Formula  Space group  Theory  Result
rhombohedral HfNb3P6O24  #146  r2SCAN  volume magnetization μ_0M 0.024 T
tetragonal NpGdO4  #123  r2SCAN  volume magnetization μ_0M 1.36 T
monoclinic Pu2PbTl3S6  #12  r²SCAN+rVV10  volume magnetization μ_0M 0.32 T; spin polarization of the density of states at the Fermi level 100 %
monoclinic Mn2NaCl6  #12  r²SCAN+U  volume magnetization μ_0M 0.49 T
monoclinic Au2IrLa4  #12  r2SCAN  volume magnetization μ_0M 0.043 T; spin polarization of the density of states at the Fermi level 19 %
Rb5GdCr4O16  P2/m  r2SCAN  volume magnetization μ_0M 0.19 T
orthorhombic UCs2Br2F4  #71  r²SCAN+U  volume magnetization μ_0M 0.087 T
orthorhombic Al2Ca8Ge  #71  r2SCAN  volume magnetization μ_0M 0.052 T; spin polarization of the density of states at the Fermi level 28 %
hexagonal NiSc6Ge2  #189  r2SCAN  volume magnetization μ_0M 0.20 T; spin polarization of the density of states at the Fermi level 72 %
monoclinic CeLa2Cs3S6  #12  r²SCAN+rVV10  volume magnetization μ_0M 0.030 T
trigonal Hf2ScBa3O9  #164  r2SCAN  volume magnetization μ_0M 0.053 T; spin polarization of the density of states at the Fermi level -93 %
monoclinic Rh3Co2  #12  r2SCAN  volume magnetization μ_0M 1.12 T; spin polarization of the density of states at the Fermi level -21 %
monoclinic RhSr4H7  #12  r2SCAN  volume magnetization μ_0M 0.045 T; spin polarization of the density of states at the Fermi level 18 %
K2AgU3S8  Cm  r²SCAN+rVV10  volume magnetization μ_0M 0.14 T
tetragonal Ga2Ir4NiMg  #123  r2SCAN  volume magnetization μ_0M 0.22 T; spin polarization of the density of states at the Fermi level -21 %
cubic CrIn2LiF6  #225  r²SCAN+U  volume magnetization μ_0M 0.25 T
Mg2MnTi3S8  R-3m  r2SCAN  volume magnetization μ_0M 0.29 T; spin polarization of the density of states at the Fermi level 100 %
tetragonal Co3Y5  #140  r2SCAN  volume magnetization μ_0M 0.066 T; spin polarization of the density of states at the Fermi level -4 %
LiNiPa2S5  Cmc21  r2SCAN  volume magnetization μ_0M 0.087 T; spin polarization of the density of states at the Fermi level 62 %
monoclinic Al3Mn2Mo4C3  #15  r2SCAN  volume magnetization μ_0M 0.40 T; spin polarization of the density of states at the Fermi level -5 %
tetragonal HfCoSr2O6  #123  r²SCAN+U  volume magnetization μ_0M 0.28 T; spin polarization of the density of states at the Fermi level 100 %
orthorhombic RuPaNi2O8  #65  r²SCAN+U  volume magnetization μ_0M 0.25 T; spin polarization of the density of states at the Fermi level -59 %
monoclinic NpPdSrS3  #11  r2SCAN  volume magnetization μ_0M 0.29 T
triclinic UAgTlSe4  #2  r²SCAN+rVV10  volume magnetization μ_0M 0.10 T; spin polarization of the density of states at the Fermi level 54 %